Simulation summary

r2SCAN+rVV10 run on Cu2CdSiSe4 [Pmn21] finished: unit cell volume = 353.4 Å³, number of atoms in the cell = 16
r²SCAN run on mercury oxide HgO [R3m] finished: unit cell volume (hexagonal axes) = 316.4 Å³, number of atoms in the cell = 18
vdW-DF-cx run on rhombohedral GeTe finished: unit cell volume (hexagonal axes, Z = 3) = 166.4 Å³, volume per atom = 27.74 Å³
r²SCAN run on Ag4TeSeS6 [Cm] finished: volume of the unit cell = 558.0 Å³, number of formula units Z = 2
r²SCAN run on Li2SiTeO6 [R3] finished: volume of the conventional unit cell (hexagonal axes) = 295.2 Å³, number of formula units Z = 3
PBE run on gallium aluminum nitride GaAl2N3 [P3m1] finished: cell volume = 132.1 Å³, number of formula units Z = 2
MACE-MPA-0 (machine-learned potential) run on Hf2TiCN2 [Imm2] finished: conventional cell volume (12 atoms) = 135.1 Å³
SevenNet-0 (machine-learned potential) run on chalcopyrite LiInTe2 [I-42d] finished: cell volume V (16 atoms) = 542.4 Å³
MACE-MPA-0 (machine-learned potential) run on NbTaCSi [R3m] finished: unit-cell volume (hexagonal axes) = 171.2 Å³, number of formula units Z = 3
r2SCAN+U run on Li4PbMnO6 [C2] finished: unit-cell volume (24 atoms) = 232.6 Å³, volume per atom = 9.690 Å³
PBEsol run on intermetallic Zr2NiAu [Pmc21] finished: cell volume V = 144.5 Å³, number of atoms in the cell = 8, volume per atom = 18.06 Å³
HSEsol run on AsP3 [R3m] finished: cell volume (hexagonal axes, Z = 3) = 322.9 Å³, volume per atom = 26.91 Å³
r²SCAN run on intermetallic LaAgCu4 [F-43m] finished: cell volume = 382.0 Å³, number of formula units Z = 4, volume per atom = 15.92 Å³
PBEsol run on calcium ruthenium gold oxide Ca2RuAuO6 [R3] finished: unit cell volume (hexagonal axes) = 367.7 Å³, number of formula units Z = 3
r2SCAN+rVV10 run on silver beryllium gold oxide AgBe6Au11O24 [C2/m] finished: unit cell volume = 1011 Å³, number of formula units Z = 2
PET-OMat-S (machine-learned potential) run on magnesium tungsten selenide MgWSe4 [P2/c] finished: unit cell volume = 290.1 Å³, number of formula units Z = 2
r²SCAN run on titanium indium aluminum nitride Ti4InAlN2 [Pmmn] finished: cell volume V = 218.9 Å³, number of atoms in the cell = 16
r2SCAN+rVV10 run on Rb2LuInF6 [R3] finished: unit cell volume (hexagonal axes) = 584.4 Å³, number of formula units Z = 3, volume per atom = 19.48 Å³
PBE run on lead strontium titanium oxide PbSrTi2O6 [P4mm] finished: cell volume V (10 atoms) = 126.3 Å³
r²SCAN run on LaZnIn3 [I-4m2] finished: unit cell volume (Z = 2) = 254.4 Å³
r²SCAN run on potassium cadmium tin chloride K2CdSnCl6 [R-3] finished: unit cell volume (hexagonal axes, 30 atoms) = 885.3 Å³
r²SCAN run on strontium calcium zirconium oxide Sr2CaZr3O9 [Pm] finished: volume of the conventional unit cell = 814.1 Å³, number of formula units Z = 4
HSE06 run on intermetallic TmIn3 [Pm-3m] finished: unit cell volume = 96.84 Å³, number of atoms in the cell = 4, volume per atom = 24.21 Å³
optB88-vdW run on ScRhCuZn [F-43m] finished: cell volume (16 atoms) = 242.7 Å³